DFT results

r2SCAN+rVV10 and r2SCAN predicts that KInBr3 [P-3] has a frequency ω of the strongest infrared-active mode of 186 1/cm, an absolute infrared intensity of the most intense band of 108 km/mol, a summed IR intensity ΣI_IR of 459 km/mol and a highest polar longitudinal optical phonon frequency of 243 1/cm.
DFT-r2SCAN gives SrHfO3 [P4/mbm] a frequency ω of the strongest infrared-active mode of 541 1/cm, an absolute infrared intensity of the most intense band of 1311 km/mol, a summed IR intensity ΣI_IR of 5618 km/mol and a highest polar longitudinal optical phonon frequency of 733 1/cm.
r2SCAN+rVV10 and r2SCAN predicts that C14H20Cl2N2Na2O7S2 [C2] has a frequency ω of the strongest infrared-active mode of 3473 1/cm, an absolute infrared intensity of the most intense band of 3992 km/mol, a summed IR intensity ΣI_IR of 14187 km/mol and a highest polar longitudinal optical phonon frequency of 3689 1/cm.
DFT-r2SCAN predicts that Bi4Ti3O12 [Cc] has a frequency ω of the strongest infrared-active mode of 244 1/cm, an absolute infrared intensity of the most intense band of 3772 km/mol, a summed IR intensity ΣI_IR of 29966 km/mol and a highest polar longitudinal optical phonon frequency of 876 1/cm.
r2SCAN+U and HSE06 gives SrCoGe2O6 [C2/c] a frequency ω of the strongest infrared-active mode of 760 1/cm, an absolute infrared intensity of the most intense band of 1014 km/mol, a summed IR intensity ΣI_IR of 5748 km/mol and a highest polar longitudinal optical phonon frequency of 862 1/cm.
r2SCAN+rVV10 and r2SCAN gives BaAg2Te2 [Pnma] a frequency ω of the strongest infrared-active mode of 112 1/cm, an absolute infrared intensity of the most intense band of 174 km/mol, a summed IR intensity ΣI_IR of 544 km/mol and a highest polar longitudinal optical phonon frequency of 143 1/cm.
DFT-r2SCAN gives InAl2N3 [Cc] a frequency ω of the strongest infrared-active mode of 606 1/cm, an absolute infrared intensity of the most intense band of 1281 km/mol, a summed IR intensity ΣI_IR of 6005 km/mol and a highest polar longitudinal optical phonon frequency of 834 1/cm.
DFT-r2SCAN gives Ca2LaTaN4 [Pmn2_1] a frequency ω of the strongest infrared-active mode of 587 1/cm, an absolute infrared intensity of the most intense band of 2395 km/mol, a summed IR intensity ΣI_IR of 9168 km/mol and a highest polar longitudinal optical phonon frequency of 799 1/cm.
r2SCAN+U and HSE06 predicts that Ba2GdMoO6 [C2/m] has a frequency ω of the strongest infrared-active mode of 533 1/cm, an absolute infrared intensity of the most intense band of 2360 km/mol, a summed IR intensity ΣI_IR of 13290 km/mol and a highest polar longitudinal optical phonon frequency of 744 1/cm.
r2SCAN and HSE06 gives BaSrCu2O4 [Amm2] a frequency ω of the strongest infrared-active mode of 442 1/cm, an absolute infrared intensity of the most intense band of 1224 km/mol, a summed IR intensity ΣI_IR of 4306 km/mol and a highest polar longitudinal optical phonon frequency of 669 1/cm.
r2SCAN+U and HSE06 predicts that LiNbO3-type FeScO3 [R3c] has a frequency ω of the strongest infrared-active mode of 415 1/cm, an absolute infrared intensity of the most intense band of 1509 km/mol, a summed IR intensity ΣI_IR of 5708 km/mol and a highest polar longitudinal optical phonon frequency of 713 1/cm.
r2SCAN+U and HSE06 predicts that Zn2Fe3VO8 [C2/m] has a frequency ω of the strongest infrared-active mode of 354 1/cm, an absolute infrared intensity of the most intense band of 1632 km/mol, a summed IR intensity ΣI_IR of 11048 km/mol and a highest polar longitudinal optical phonon frequency of 668 1/cm.
r2SCAN+rVV10 and r2SCAN gives BiCuO2 [P2_1/m] a frequency ω of the strongest infrared-active mode of 232 1/cm, an absolute infrared intensity of the most intense band of 626 km/mol, a summed IR intensity ΣI_IR of 2527 km/mol and a highest polar longitudinal optical phonon frequency of 689 1/cm.
DFT-r2SCAN gives RbLaW2O8 [C2/m] a frequency ω of the strongest infrared-active mode of 573 1/cm, an absolute infrared intensity of the most intense band of 2382 km/mol, a summed IR intensity ΣI_IR of 10684 km/mol and a highest polar longitudinal optical phonon frequency of 943 1/cm.
r2SCAN+U and HSE06 predicts that MoF3 [Pm-3m] has a frequency ω of the strongest infrared-active mode of 509 1/cm, an absolute infrared intensity of the most intense band of 1632 km/mol, a summed IR intensity ΣI_IR of 1720 km/mol and a highest polar longitudinal optical phonon frequency of 652 1/cm.
DFT-r2SCAN predicts that SnGeSi2 [I-42d] has a frequency ω of the strongest infrared-active mode of 386 1/cm, an absolute infrared intensity of the most intense band of 14.7 km/mol, a summed IR intensity ΣI_IR of 46.1 km/mol and a highest polar longitudinal optical phonon frequency of 394 1/cm.
r2SCAN and HSE06 predicts that Mg2InIrO6 [R3] has a frequency ω of the strongest infrared-active mode of 497 1/cm, an absolute infrared intensity of the most intense band of 3065 km/mol, a summed IR intensity ΣI_IR of 8698 km/mol and a highest polar longitudinal optical phonon frequency of 720 1/cm.
r2SCAN+rVV10 and r2SCAN gives BaSn2Te3 [P-3m1] a frequency ω of the strongest infrared-active mode of 24 1/cm, an absolute infrared intensity of the most intense band of 1303 km/mol, a summed IR intensity ΣI_IR of 2700 km/mol and a highest polar longitudinal optical phonon frequency of 144 1/cm.
DFT-r2SCAN predicts that scheelite-type AgReO4 has a frequency ω of the strongest infrared-active mode of 877 1/cm, an absolute infrared intensity of the most intense band of 1462 km/mol, a summed IR intensity ΣI_IR of 2543 km/mol and a highest polar longitudinal optical phonon frequency of 935 1/cm.
DFT-r2SCAN gives LiTbSe2 [R-3m] a frequency ω of the strongest infrared-active mode of 148 1/cm, an absolute infrared intensity of the most intense band of 880 km/mol, a summed IR intensity ΣI_IR of 1615 km/mol and a highest polar longitudinal optical phonon frequency of 311 1/cm.
r2SCAN+U and HSE06 predicts that MnFeF5 [C2/c] has a frequency ω of the strongest infrared-active mode of 544 1/cm, an absolute infrared intensity of the most intense band of 702 km/mol, a summed IR intensity ΣI_IR of 2413 km/mol and a highest polar longitudinal optical phonon frequency of 674 1/cm.
PBEsol+U gives monoclinic CuF2 [P21/c] a frequency ω of the strongest infrared-active mode of 475 1/cm, an absolute infrared intensity of the most intense band of 230 km/mol, a summed IR intensity ΣI_IR of 665 km/mol and a highest polar longitudinal optical phonon frequency of 584 1/cm.
r2SCAN and PBEsol+U predicts that Sr3Cu2Fe2O5S2 [I4/mmm] has a frequency ω of the strongest infrared-active mode of 288 1/cm, an absolute infrared intensity of the most intense band of 3837 km/mol, a summed IR intensity ΣI_IR of 10422 km/mol and a highest polar longitudinal optical phonon frequency of 750 1/cm.
DFT-r2SCAN gives BaDy2PdO5 [P4/mbm] a frequency ω of the strongest infrared-active mode of 605 1/cm, an absolute infrared intensity of the most intense band of 1397 km/mol, a summed IR intensity ΣI_IR of 6862 km/mol and a highest polar longitudinal optical phonon frequency of 711 1/cm.